First-principles data

optB86b-vdW predicts that Sn_{Al} (site 1 of 2) in Zn3Al2Se6 (R3, No. 146) (1 out of 8) (remark: doubtful: the moment doesn't fit the electron count, so bands are partly filled on this k-mesh) has a theoretical widest gap near the Fermi level of 0.731 eV and a theoretical gap between filled and empty levels of 0.000 eV.

DD-RSH-CAM gives MgZn3Se3Te (R3m, No. 160) a theoretical widest gap near the Fermi level of 2.154 eV and a theoretical gap between filled and empty levels of 2.154 eV.

HSE06 gives Cd2HgS3 (Cc) a theoretical widest gap near the Fermi level of 1.519 eV and a theoretical gap between filled and empty levels of 1.519 eV.

HSE06 predicts that La_{Ba} in Ba6ZrO8 (I4/mmm, No. 139) (1 out of 12) has a theoretical widest gap near the Fermi level of 3.941 eV and a theoretical gap between filled and empty levels of 0.000 eV.

HSE06 gives La3NbO7 (Pnma, No. 62) a theoretical widest gap near the Fermi level of 4.622 eV and a theoretical gap between filled and empty levels of 4.622 eV. In the lab, La3NbO7 (phase not stated) shows a band gap of 3.9 eV (powder).

PBEsol predicts that Hf_{Sb} in double perovskite Ba2HoSbO6 (1 out of 4) (remark: not the ground state; doubtful: the cells may be in different spin or electronic states, so their differences needn't come from the stated change) has a theoretical widest gap near the Fermi level of 0.626 eV.

M05 predicts that Mg3Y2Si3N8 (Pm, No. 6) has a theoretical widest gap near the Fermi level of 3.523 eV and a theoretical gap between filled and empty levels of 3.523 eV.

HSE06 gives a neutral H vacancy in RbK2H2F (I4/mmm) (30-atom cell) a theoretical widest gap near the Fermi level of 2.790 eV, a theoretical gap between filled and empty levels of 1.182 eV, a net spin moment of the cell of 1 μB and a largest spin moment on one atom of 0.020 μB.